Computed values

When SrSbTeO6 (P-31c) is calculated with DFT (r2SCAN), the K/G is 2.37, the longitudinal wave velocity is 5.20 km/s, the shear sound velocity is 2.70 km/s, the Debye-averaged speed of sound is 3.02 km/s, the Debye characteristic temperature is 364 K and the minimum lattice thermal conductivity is 0.97 W/(m K).
When Ti19O30 (P1) is calculated with r2SCAN+U, the K/G is 2.59, the longitudinal wave velocity is 7.92 km/s, the shear sound velocity is 4.00 km/s, the Debye-averaged speed of sound is 4.49 km/s, the Debye characteristic temperature is 603 K and the minimum lattice thermal conductivity is 1.8 W/(m K).
We ran DFT (r2SCAN) on Ca3MnNb3N8 (R-3m) (remark: metallic, and in good metals electrons carry most of the heat) and found that its K/G is 1.41, its longitudinal wave velocity is 8.39 km/s, its shear sound velocity is 5.06 km/s, its Debye-averaged speed of sound is 5.60 km/s, its Debye characteristic temperature is 721 K and its minimum lattice thermal conductivity is 1.9 W/(m K).
We ran r2SCAN+rVV10 on CuNb2Se4 (P3m1) (remark: metallic, and in good metals electrons carry most of the heat) and found that its K/G is 2.00, its longitudinal wave velocity is 3.92 km/s, its shear sound velocity is 2.15 km/s, its Debye-averaged speed of sound is 2.39 km/s, its Debye characteristic temperature is 261 K and its minimum lattice thermal conductivity is 0.61 W/(m K).
When SrNi3B (Imma) is calculated with DFT (r2SCAN) (remark: metallic, and in good metals electrons carry most of the heat), the K/G is 2.10, the longitudinal wave velocity is 5.28 km/s, the shear sound velocity is 2.85 km/s, the Debye-averaged speed of sound is 3.18 km/s, the Debye characteristic temperature is 387 K and the minimum lattice thermal conductivity is 1.0 W/(m K).
When BaSiSe3 (C2/m) is calculated with r2SCAN+rVV10, the K/G is 2.25, the longitudinal wave velocity is 3.30 km/s, the shear sound velocity is 1.74 km/s, the Debye-averaged speed of sound is 1.95 km/s, the Debye characteristic temperature is 190 K and the minimum lattice thermal conductivity is 0.41 W/(m K).
We ran r2SCAN+rVV10 on C10H8F2O2 (P-1) and found that its K/G is 2.12, its longitudinal wave velocity is 3.76 km/s, its shear sound velocity is 2.02 km/s, its Debye-averaged speed of sound is 2.26 km/s, its Debye characteristic temperature is 327 K and its minimum lattice thermal conductivity is 1.0 W/(m K).
We ran DFT (r2SCAN) on Ti2Ta4W3 (P-3m1) (remark: metallic, and in good metals electrons carry most of the heat) and found that its K/G is 3.16, its longitudinal wave velocity is 4.48 km/s, its shear sound velocity is 2.12 km/s, its Debye-averaged speed of sound is 2.38 km/s, its Debye characteristic temperature is 276 K and its minimum lattice thermal conductivity is 0.74 W/(m K).
We ran r2SCAN+rVV10 on Mg10PtBi4 (I4/m) and found that its K/G is 1.67, its longitudinal wave velocity is 3.79 km/s, its shear sound velocity is 2.19 km/s, its Debye-averaged speed of sound is 2.43 km/s, its Debye characteristic temperature is 243 K and its minimum lattice thermal conductivity is 0.51 W/(m K).
We ran DFT (r2SCAN) on Hf2InSb3 (P-4m2) (remark: metallic, and in good metals electrons carry most of the heat) and found that its K/G is 1.86, its longitudinal wave velocity is 4.08 km/s, its shear sound velocity is 2.28 km/s, its Debye-averaged speed of sound is 2.54 km/s, its Debye characteristic temperature is 264 K and its minimum lattice thermal conductivity is 0.58 W/(m K).
We ran r2SCAN+rVV10 on Hg5Se4S (R3m) and found that its K/G is 4.38, its longitudinal wave velocity is 3.00 km/s, its shear sound velocity is 1.25 km/s, its Debye-averaged speed of sound is 1.42 km/s, its Debye characteristic temperature is 139 K and its minimum lattice thermal conductivity is 0.33 W/(m K).
We ran DFT (r2SCAN) on LiDySe2 (R-3m) and found that its K/G is 1.64, its longitudinal wave velocity is 3.71 km/s, its shear sound velocity is 2.15 km/s, its Debye-averaged speed of sound is 2.39 km/s, its Debye characteristic temperature is 250 K and its minimum lattice thermal conductivity is 0.55 W/(m K).
We ran DFT (r2SCAN) on Rh2NiGe (Fm-3m) (remark: metallic, and in good metals electrons carry most of the heat) and found that its K/G is 3.09, its longitudinal wave velocity is 5.45 km/s, its shear sound velocity is 2.59 km/s, its Debye-averaged speed of sound is 2.92 km/s, its Debye characteristic temperature is 369 K and its minimum lattice thermal conductivity is 1.1 W/(m K).
We ran r2SCAN+rVV10 on C34H42Cl2N2 (P-1) and found that its K/G is 2.05, its longitudinal wave velocity is 3.77 km/s, its shear sound velocity is 2.05 km/s, its Debye-averaged speed of sound is 2.29 km/s, its Debye characteristic temperature is 334 K and its minimum lattice thermal conductivity is 1.1 W/(m K).
When TaNbFe4 (F-43m) is calculated with DFT (r2SCAN) (remark: metallic, and in good metals electrons carry most of the heat), the K/G is 1.97, the longitudinal wave velocity is 5.58 km/s, the shear sound velocity is 3.07 km/s, the Debye-averaged speed of sound is 3.42 km/s, the Debye characteristic temperature is 428 K and the minimum lattice thermal conductivity is 1.1 W/(m K).
When SnHPO4 (P21/c) is calculated with r2SCAN+rVV10, the K/G is 1.89, the longitudinal wave velocity is 3.72 km/s, the shear sound velocity is 2.07 km/s, the Debye-averaged speed of sound is 2.31 km/s, the Debye characteristic temperature is 296 K and the minimum lattice thermal conductivity is 0.81 W/(m K).